## rock-salt AlN
HISS results
unit cell volume: 64.52 Å³
number of formula units Z: 4

## SrCu2O2 in I41/amd
MACE-MPA-0 (machine-learned potential) results
unit cell volume (Z = 4): 301.5 Å³
volume per atom: 15.08 Å³

## Lu3Cu4Sn4 in C2/m
r2SCAN meta-GGA results
unit cell volume (22 atoms): 434.9 Å³

## CdMg3SeTe3 in P3m1
PET-MAD-S 1.6 (machine-learned potential) results
unit cell volume: 257.3 Å³
number of atoms in the cell: 8

## Ag2HgSiS3Se in Cm
r2SCAN meta-GGA results
unit cell volume: 369.7 Å³
number of formula units Z: 2

## Ir3Pb in Pm-3m
AM05 results
unit cell volume: 63.43 Å³
number of formula units Z: 1
volume per atom: 15.86 Å³

## Cs2K3Cu7P4 in P3m1
r2SCAN meta-GGA results
unit cell volume: 405.0 Å³
number of atoms in the cell: 16

## Fe5OsBe4Si6 in P4/mmm
r2SCAN meta-GGA results
unit cell volume (Z = 1): 161.3 Å³
volume per atom: 10.08 Å³

## Cu2MgSiTe4 in C2/m
r²SCAN+rVV10 results
unit cell volume: 818.6 Å³
number of formula units Z: 4

## Ta4Os2NiPdSn4 in I-4
HSE06 hybrid DFT results
unit cell volume: 462.4 Å³
number of formula units Z: 2

## In2SeBr2Cl2 in Fmmm
HSE06 hybrid DFT results
unit cell volume: 958.9 Å³
number of formula units Z: 4

## BaIrBe2 in R-3m
r2SCAN meta-GGA results
unit cell volume (hexagonal axes): 231.2 Å³
number of atoms in the cell: 12